Calculated properties

compound & symmetry & theory & remark & result \\
\hline
monoclinic NbTa2CN2 & Pm, no. 6 & PBEsol & - & unit-cell volume 68.87 Å³; number of atoms in the cell 6 \\
hexagonal Rb2C9 & P6/mmm, no. 191 & r2SCAN & - & unit-cell volume 278.7 Å³; number of formula units Z 2; volume per atom 12.67 Å³ \\
rhombohedral Ge2H2O3 & R-3, no. 148 & r2SCAN+D4 & - & unit-cell volume (hexagonal axes) 1163 Å³; number of formula units Z 12 \\
cubic Ir7Mn & Fm-3m, no. 225 & r2SCAN+rVV10 & not the ground state & unit-cell volume (32 atoms) 447.1 Å³; volume per atom 13.97 Å³ \\
1T-TiS2 & - & vdW-DF3-opt2 & - & unit-cell volume 55.74 Å³; number of atoms in the cell 3 \\
tetragonal Au3Zn2CuSi2Te8 & P-4, no. 81 & r2SCAN & - & unit-cell volume 457.1 Å³; number of formula units Z 1 \\
rhombohedral TiWC2 & R-3m, no. 166 & LDA & - & unit-cell volume (hexagonal axes, Z = 3) 118.6 Å³ \\
rhombohedral Sn6AgCo & R-3, no. 148 & r2SCAN & - & unit-cell volume (hexagonal axes) 582.4 Å³; number of atoms in the cell 24 \\
GeZrO3 & Pm-3m & PBE & - & unit-cell volume 69.90 Å³; number of atoms in the cell 5; volume per atom 13.98 Å³ \\
orthorhombic Cr2ScYB8 & Pmc2_1, no. 26 & r2SCAN & - & unit-cell volume (24 atoms) 226.1 Å³ \\
In3GaSe3S & P3m1 & LDA & - & unit-cell volume 209.3 Å³; number of atoms in the cell 8 \\
Mg2Zn3S4Se & R3m & LDA & - & unit-cell volume (hexagonal axes) 622.6 Å³; number of formula units Z 3 \\
cubic ReWSr2O6 & Fm-3m, no. 225 & PBEsol & - & unit-cell volume 498.2 Å³; number of formula units Z 4; volume per atom 12.46 Å³ \\
rhombohedral PdBiY4Te3 & R3m, no. 160 & r2SCAN+rVV10 & - & unit-cell volume (hexagonal axes, 27 atoms) 757.1 Å³; volume per atom 28.04 Å³ \\
trigonal Pt2VTe6 & P-3m1, no. 164 & r2SCAN+D3(BJ) & - & unit-cell volume 227.3 Å³; number of atoms in the cell 9 \\
rhombohedral B2NSb & R3m, no. 160 & r2SCAN & - & unit-cell volume (hexagonal axes) 146.5 Å³; number of formula units Z 3 \\
tetragonal Sn2AuPt9 & P4/mmm, no. 123 & r2SCAN & - & unit-cell volume (Z = 1) 193.6 Å³ \\
cubic PdRb2Cs6 & Fm-3m, no. 225 & r2SCAN+rVV10 & - & unit-cell volume (Z = 4) 3258 Å³ \\
orthorhombic Ga3N2As & Imm2, no. 44 & LDA & - & unit-cell volume 170.7 Å³; number of atoms in the cell 12 \\
tetragonal Mo3Nb2Hf & P4/mmm, no. 123 & r2SCAN & - & unit-cell volume (Z = 1) 103.0 Å³ \\
trigonal Ag3Pt4Ir & P3m1, no. 156 & PBEsol & - & unit-cell volume 123.3 Å³; number of formula units Z 1 \\
tetragonal ZnBeTe2 & P-4m2, no. 115 & WC & - & unit-cell volume (4 atoms) 99.38 Å³ \\
orthorhombic PbPt5Os4 & Cmmm, no. 65 & PBE & - & unit-cell volume (Z = 2) 319.0 Å³; volume per atom 15.95 Å³ \\
cubic MoNaO3 & Pm-3m, no. 221 & r2SCAN & - & unit-cell volume 57.75 Å³; number of formula units Z 1 \\
trigonal La2PI2 & P-3m1, no. 164 & r2SCAN+rVV10 & - & unit-cell volume 176.5 Å³; number of atoms in the cell 5; volume per atom 35.30 Å³ \\
hexagonal ZrHf & P-6m2, no. 187 & WC & - & unit-cell volume 44.31 Å³; number of formula units Z 1 \\
tetragonal ReVTa & I4mm, no. 107 & r2SCAN & - & unit-cell volume 91.08 Å³; number of formula units Z 2 \\
orthorhombic MnAsSe & Pmn2_1, no. 31 & r2SCAN & - & unit-cell volume (Z = 2) 123.1 Å³; volume per atom 20.51 Å³ \\
rhombohedral Sn4PbTe5 & R-3m, no. 166 & PBEsol & - & unit-cell volume (hexagonal axes, 30 atoms) 947.2 Å³ \\
cubic TiMnLa2S6 & Fm-3m, no. 225 & PBEsol & - & unit-cell volume (Z = 4) 774.9 Å³; volume per atom 19.37 Å³ \\
Mg5SeS4 & I4/mmm & r2SCANh & - & unit-cell volume 362.8 Å³; number of atoms in the cell 20 \\
Cd2Zn5Te7 & R3m & PBEsol & - & unit-cell volume (hexagonal axes, 42 atoms) 1246 Å³ \\